Formula  Symmetry  Case  Functional  Remark  Result
LuFe6Sn6  P6/mmm, No. 191  -  r²SCAN  -  partial DOS of Lu 5d states at E_F per eV and Lu atom 0.70; partial DOS of Lu 4f states at E_F per eV and Lu atom 0.002; partial DOS of Fe 3d states at E_F per eV and Fe atom 0.54; partial DOS of Sn 5s states at E_F per eV and Sn atom 0.037; partial DOS of Sn 5p states at E_F per eV and Sn atom 0.16
Cs2UOI5  I4mm, No. 107  -  r2SCAN+U  -  convex hull distance ΔE_hull 64 meV atom⁻¹; density 4.57 g cm⁻³
YAgSb2  P4/nmm, No. 129  -  r²SCAN  -  average partial charge on yttrium by Bader partitioning 1.69 e; average partial charge on silver by Bader partitioning -0.14 e; average partial charge on antimony by Bader partitioning -0.77 e
MgPt2Ga  P4/mmm, No. 123  -  r²SCAN  -  Fermi-level DOS including spin-orbit effects 0.20 per eV per atom
C4H12F6N2Si  C2/c, No. 15  -  r2SCAN+rVV10  -  average partial charge on nitrogen by Bader partitioning -1.11 e; average partial charge on hydrogen by Bader partitioning 0.24 e; average partial charge on silicon by Bader partitioning 3.41 e; average partial charge on carbon by Bader partitioning 0.29 e; average partial charge on fluorine by Bader partitioning -0.87 e
Pb2ZnNpS5  Cmc21  -  r²SCAN  -  convex hull distance ΔE_hull 33 meV atom⁻¹; crystal binding energy relative to isolated atoms 4.03 eV atom⁻¹; density 6.67 g cm⁻³; DFT+SOC formation energy -1.049 eV atom⁻¹
Ti4C3O  Cmmm, No. 65  -  r²SCAN  -  cell length a 6.122 Å; lattice parameter b 8.617 Å; unit-cell edge length c 3.038 Å; density 5.045 g cm⁻³; mean NN distance 2.133 Å
Ba4AuI2Br  P2/m, No. 10  -  r2SCAN+rVV10  -  Fermi-level DOS including spin-orbit effects 0.55 per eV per atom
NaCaMgCrSi4O12  C2, No. 5  -  HSE  -  calculated min. direct gap 5.14 eV
AgCu2MnS4  I-42m, No. 121  at a temperature of 300 K  r²SCAN  -  frequency at 50% cumulative lattice thermal conductivity for 100 nm grains 37 cm-1; frequency at 90% cumulative lattice thermal conductivity for 100 nm grains 122 cm-1
Li5(PO4)F2  Amm2, No. 38  -  HSE  -  calculated min. direct gap 8.73 eV; calculated band gap with SOC 8.29 eV
Cr2SiB2  Cmmm  -  the RPA on formation and cohesion (on r2SCAN's orbitals)  -  ΔE_f^RPA -0.35 eV atom⁻¹; E_coh (RPA) 4.93 eV atom⁻¹
Ag2HgGeTe4  I-42m, No. 121  -  r2SCAN+rVV10  -  density 6.56 g cm⁻³; energy above the lowest-energy combination of other phases 12 meV atom⁻¹; crystal binding energy relative to isolated atoms 2.73 eV atom⁻¹; density of states at the Fermi level 0.02 per eV per atom
Mg3TeO6 (magnesium orthotellurate)  P21/c, No. 14  -  r2SCAN shifted to the HSE06 gap  -  refractive index at 589 nm for light polarized along b 1.80; n (λ = 589 nm, E at 24° to a) 1.82; refractive index at 589 nm at 58° to the c axis 1.82
ζ-Fe2N-structured W2C (101)/Mo (110) interface  -  -  r2SCAN+rVV10  -  ideal work of separation (W_sep) 4.81 J/m²; work of adhesion W_ad (at most 2γ_metal) 4.81 J/m²; contact angle (CA) 65 °; film–substrate separation 1.57 Å
ScTiAu6  Pmm2, No. 25  -  r2SCAN + spin-orbit coupling  -  m_orb(Sc) for M ∥ b 0.002 μ_B; m_orb(Ti) for M ∥ b 0.007 μ_B; Ti orbital moment for magnetization along the a axis 0.003 μ_B
Li2NpSnCl8  P-1, No. 2  -  r2SCAN+rVV10  -  electron DOS mass m_de 12 mₑ; N_c at 300 K 1e+21 per cm³; energy separation to the next conduction band of the same spin 0.05 eV; energy offset to the CBM of the other spin channel 0.54 eV; m_h 1.4 mₑ; density of states effective mass of holes 1.3 mₑ
Be2SiO4 (beryllium orthosilicate)  R-3, No. 148  (01-12) surface plane  r²SCAN  -  specific surface energy 1.43 J/m²
Y3Si  Pnma, No. 62  -  r²SCAN  -  d ln M/d ln V 0.36; bulk modulus B 57.1 GPa
Fr2Pd3NpS6  Fmmm, No. 69  -  r2SCAN+rVV10  -  volume per atom 26.6 A^3/atom
KSn2Br5  I4/mcm, No. 140  -  r2SCAN+rVV10  -  phonon free energy at 50 K 14 meV atom⁻¹; phonon free energy at 100 K 4 meV atom⁻¹; phonon free energy at 200 K -31 meV atom⁻¹; phonon free energy at 298 K -77 meV atom⁻¹; phonon free energy at 600 K -265 meV atom⁻¹; phonon free energy at 1000 K -575 meV atom⁻¹
Pt3ZnSi5  C2/c  -  r²SCAN  -  bulk modulus B_0 164 GPa
HgPu2F7  P-1, No. 2  -  r2SCAN+U  -  2p orbital population per F atom (occupied states) 5.5; centroid of the occupied F 2p PDOS (E_F = 0) -5.14 eV
Mn2TiS4  Imma, No. 74  -  r²SCAN  without LO-TO splitting  highest Γ-point phonon frequency 363 cm-1
C11H9NO4  P21  -  r2SCAN+rVV10 shifted to the HSE06 gap  -  direct-transition absorption onset at α = 1 × 10⁴ cm⁻¹ 4.09 eV; calculated absorption threshold measured from the band-gap energy 0.03 eV; direct-transition absorption onset at α = 10 × 10⁴ cm⁻¹ 4.37 eV; direct contribution to the absorption coefficient at 589 nm 0.00 per μm; theoretical maximum power conversion efficiency of a 0.5 μm thick solar cell from direct absorption 0.0 %
cubic Ir3Ge7 (110) with a bcc Na (110) overlayer  -  -  r2SCAN+rVV10  -  separation work 1.54 J/m²; minimum interfacial distance 2.89 Å; contact potential difference Φ(Na) − Φ(Ir3Ge7) -1.99 eV
beta-silylpotassium  -  -  HSE  -  calculated energy band gap 3.14 eV
NaHf2N3  P-3m1, No. 164  +0.5% (0001) biaxial strain  HSE  -  min. optical phonon freq. at Γ (imag. as negative) 69.36 cm-1
CuGa4  P3121, No. 152  -  PET-OMat-S (machine-learned potential)  -  formation energy per atom -0.02 eV atom⁻¹
ErBi2O4Cl  P4/mmm  -  r²SCAN  -  formation energy per atom -2.26 eV atom⁻¹
Ag2BeSiTe4  I-4  -  r2SCAN+rVV10  -  κ_lat along the a axis at 300 K from the phonon Boltzmann equation in r2SCAN 1.57 W/mK; b-axis κ_l at T = 300 K obtained by solving the BTE with the r²SCAN functional 1.57 W/mK; lattice thermal conductivity along the c axis at 300 K (BTE, r2SCAN) 1.31 W/mK; cutoff MFP giving half of the total lattice thermal conductivity at 300 K by the BTE with the r2SCAN meta-GGA 38.2 nm; average LTC at 300 K excluding isotope scattering, from r2SCAN Boltzmann transport calculations 1.50 W/mK; 4ph share of heat-carrying phonon scattering at T = 300 K in vdW-corrected r2SCAN 23.1 %
α-quartz silicon dioxide  -  pair made of a Mg-on-Si substitution and a Li interstitial defect  PBE0  the host may rearrange around Mg_Si(0)  complex binding energy for Mg_Si^0 + Li_i^+ -> (Mg_Si–Li_i)^+ (positive = bound) 0.72 eV